First-principles data

Within LDA, LiYS2 [I-42d] is found to have a mean electron effective mass of 0.81 m_e.

Within Boltzmann equation in r²SCAN+rVV10, KNaTiO3 [C2/c] is found to have a share of the lattice thermal conductivity that is tunnelling between modes at 300 K by the Boltzmann equation in r2SCAN of 9.00 %, a ratio of the lattice thermal conductivity in r2SCAN with dispersion forces at 300 K in the best direction to that in the worst of 2.02, a lattice thermal conductivity in r2SCAN with dispersion forces at 300 K in the worst direction of 3.28 W/(m K), a mean width of the phonons, as a share of their frequency, in r2SCAN with dispersion forces at 300 K of 2.8 % and a mean lattice thermal conductivity at 300 K by the Boltzmann equation in r2SCAN of 4.42 W/(m K).

Within r2SCAN, Cr1 H7 Mg3 [Cmcm] is found to have a calculated whole band gap of the insulating spin of 2.20 eV.

Within HSE06, Mn on Mg's site in forsterite (Mg2SiO4) [Pnma] (site 4c at 0.22 0.25 0.49) is found to have a transition level above valence band (+2/+1) of 0.78 eV, a transition level below conduction band (+2/+1) of 5.91 eV, a transition level above valence band (+1/0) of 2.17 eV and a transition level below conduction band (+1/0) of 4.52 eV.

Within r2SCAN, Sr2B5O9(OH)·H2O [P1] is found to have an electronic permittivity of 2.64, an ionic permittivity of 4.91, a refractive index of 1.62, a birefringence of 0.032, a reflectance below the gap of 0.056 and an electronic polarisability of 17.7 Å³ per formula unit.

Within r2SCAN, Al1 O9 P3 [P-3c1] is found to have an energy above hull of 5 meV/atom, a cohesive energy of 5.57 eV/atom and a density of 2.73 g/cm³. When Al1 O9 P3 (phase not stated) is measured, the density is 2.78 g/cm³ (298 K).

Within PBEsol+U, LaNi2S4 [I41/a] (spins ferromagnetic) is found to have a net magnetic moment of 0.11 μB/atom.

Co2 Sc2 Zn1 [Immm] was studied in AM05, where its calculated band gap equals 0.00 eV.

B1 Ba1 Li1 O3 [P2_1/c] was studied in r2SCAN, where its bulk modulus equals 72 GPa.

Within r2SCAN, Ac1 Hg1 In1 [C2/m] is found to have a bulk modulus of 52 GPa.

Mo1 S8 W3 [P-6m2] was studied in r2SCAN, where its rms displacement along one axis (S, 0 K) equals 4.3 pm, its rms displacement along one axis (S, 300 K) equals 7.2 pm, its rms displacement along one axis (Mo, 0 K) equals 3.1 pm, its rms displacement along one axis (Mo, 300 K) equals 6.3 pm, its rms displacement along one axis (W, 0 K) equals 2.7 pm and its rms displacement along one axis (W, 300 K) equals 6.1 pm.

Within r2SCAN, fluorine replacing oxygen (F_O) (site 5 of 7) in Ba1 O14 P4 V2 [P-1] (1/28 substitution) is found to have a net spin moment of the cell of 9 μB and a largest spin moment on one atom of 1.990 μB.

kesterite Cu2ZnSnSe4 was studied in HISS, where its calculated gap between filled and empty levels equals 1.414 eV.

Carbon replacing phosphorus (C_P) (site 3 of 5) in As1 Nb8 P7 [Amm2] (1/14 substitution) was studied in HSE06, where its density of states within about 0.4 eV of the Fermi level equals 0.198 states/eV per atom.

Ga1 Np3 O12 Rb2 [C2/m] was studied in r²SCAN+U, where its energy above hull equals 60 meV/atom and its density equals 6.18 g/cm³.

Within r2SCAN, Be3 Mn1 Se4 [I-42m] is found to have a largest atomic moment of 4.23 μB, a magnetisation of 0.00 T and a lead of parallel spins over the best other order of -8 meV per magnetic atom.

Within r2SCAN, O4 Ti1 Zr1 [P1] is found to have a nearest neighbours (Ti–O) of 1.82 Å and a nearest neighbours (Zr–O) of 2.01 Å.

Within r2SCAN, Cs2 O6 Rb3 U1 [C2/m] is found to have a volume of 22.4 Å³/atom.

Within r2SCAN, Al1 Ba2 P1 Pt6 [R-3m] is found to have a colour CIELAB (L*) of 75, a colour CIELAB (a*) of -1, a colour CIELAB (b*) of -1 and a colour CIELAB (C*) of 1.

O3 Ti1 Zn1 [I4/mcm] was studied in WC (remark: doubtful), where its hole mass (harmonic mean over directions) equals 0.601 m_e.

Within r2SCAN, the (010) surface of petedunnite (CaZnSi2O6) [C2/c] (ending in half a plane of O over Ca) is found to have a surface energy of 0.95 J/m2.

Cu1 F1 Sr1 Te1 [P4/nmm] was studied in r2SCAN, where its electrons per atom (filled shells, F 2p) equals 5.8 and its band centre from the valence band top (filled shells, F 2p) equals -6.45 eV.

Within Boltzmann equation in PET-MAD, on a structure that the potential relaxed and DFT didn't, Al4 C4 Th1 [I4/m] (temperature: 300) is found to have a share of the lattice thermal conductivity that is tunnelling between modes at 300 K by the Boltzmann equation in a learned potential of 1.28 %, a share of the heat-carrying phonons' scattering that is by four-phonon collisions at 300 K by the Boltzmann equation in a learned potential of 8.3 %, a free path beyond which half of the heat is carried at 300 K by the Boltzmann equation in a learned potential of 33.1 nm, a lattice thermal conductivity along a at 300 K by the Boltzmann equation in a learned potential of 10.40 W/(m K), a lattice thermal conductivity along b at 300 K by the Boltzmann equation in a learned potential of 10.40 W/(m K) and a lattice thermal conductivity along c at 300 K by the Boltzmann equation in a learned potential of 23.98 W/(m K).

Within MACE-MPA-0 (machine-learned potential), Li1 S1 [P6_3/mmc] is found to have a bulk modulus of 34 GPa.